Computed values

formula, symmetry, case, functional, remark, result
monoclinic lanthanum tantalate, -, "lanthanum-on-tantalum antisite defect (La_{Ta}), at the chemical potential limit most favorable to the defect", r²SCAN with HSE06 band edges, further charges may be stable, formation energy with Fermi level at valence band top (charge 0) 3.82 eV; formation energy with Fermi level at valence band top (charge -1) 5.08 eV; formation energy with Fermi level at valence band top (charge -2) 6.47 eV
NbBr4 (niobium tetrabromide), C2/m, "(2 0 -1) surface, outermost layer 3 Br, subsurface Br", r²SCAN+rVV10, -, tensile surface stress averaged over directions 0.0 N/m
Ga2MgTeS6, C2/c, -, r²SCAN shifted to the HSE06 gap, -, refractive index at long wavelengths 2.77; electronic permittivity 7.67; refractive index at 589 nm 3.13; birefringence at long wavelengths 0.163; birefringence at 589 nm 0.215; onset of direct absorption at 1 per μm 2.40 eV
Ru4BiCa3O14, R-3m, -, r2SCAN, -, bulk over shear modulus 1.73; longitudinal sound speed 7.06 km/s; transverse sound speed 4.03 km/s; mean sound speed 4.48 km/s; Debye temperature 582 K; minimum lattice thermal conductivity 1.6 W/(m K)
Ta7BiO19, P-6c2, "native tantalum interstitial (Ta_{i}), at the chemical potential limit most favorable to the defect", r²SCAN with HSE06 band edges, further charges may be stable, formation energy with Fermi level at valence band top (charge +5) -11.05 eV; formation energy with Fermi level at valence band top (charge +4) -7.55 eV; formation energy with Fermi level at valence band top (charge +3) -3.90 eV; formation energy with Fermi level at valence band top (charge +2) -0.06 eV
Fe3Pt, Pm-3n, -, r2SCAN, -, "sizes of spin moments (with spin-orbit coupling, Fe) 3.06 μB; sizes of spin moments (with spin-orbit coupling, Pt) 0.51 μB; net spin moment (with spin-orbit coupling) 9.36 μB per formula unit"
KRbF2, Fm-3m, -, revPBE0, -, computed band gap 8.89 eV
NbBaTeO6, P-31c, -, r2SCAN, "metallic, and in good metals electrons carry most of the heat", bulk over shear modulus 2.80; longitudinal sound speed 4.93 km/s; transverse sound speed 2.42 km/s; mean sound speed 2.72 km/s; Debye temperature 321 K; minimum lattice thermal conductivity 0.85 W/(m K)
CuPt2Ni7, P-1, -, r2SCAN, -, field gradient Vzz (Cu) -1.45 ×10²¹ V/m²; field gradient's asymmetry (Cu) 0.84; quadrupole coupling size (Cu) 7.73 MHz; highest NQR line (Cu) 4.29 MHz
InCaO6I, P312, -, GAM, -, formation energy -1.21 eV per atom
NbLi4KO5, P-1, substitutional barium impurity at the potassium site (Ba_{K}), r²SCAN with HSE06 band edges, -, zero phonon line (hole capture at charge 0) 4.70 eV; relaxation energy (hole capture at charge 0) 0.71 eV; mean phonon energy (hole capture at charge 0) 76 meV; lower bound on the Huang Rhys factor (hole capture at charge 0) 9.4; classical barrier to nonradiative capture (hole capture at charge 0) 5.58 eV; emission peak if radiative (hole capture at charge 0) 3.99 eV
amorphous InGeTe (atomic ratio In:Ge:Te = 10:23:67), -, -, r²SCAN with HSE06's shift, "a learned potential made the glass; this method failed a lab check: Tauc gap, between like materials", computed Tauc gap 0.546 eV